compound  theory  remark  result
Fm-3m SrO(100) on Cmce LaOS(110)  r²SCAN+rVV10  -  work of separation (WoS) 0.817 J/m2; smallest cross-interface atomic separation 2.30 Å; interface dipole (ID) -0.439 eV
Ni(001) deposited on SrMoO4(001)  r²SCAN+rVV10  this method failed a lab check: a work of adhesion's change between two substrates  interfacial cleavage energy 1.22 J/m2; min(W_sep, 2γ_metal) 1.22 J/m2; θc 126 °
Fd-3m HfMo2(110) on F-43m TiPtSn(110)  r²SCAN+rVV10  this method failed a lab check: work of separation  work of separation (WoS) 3.85 J/m2
Im-3m Fe(100) on F-43m YNiSb(100)  r²SCAN+rVV10  this method failed a lab check: work of separation  work of separation (WoS) 2.57 J/m2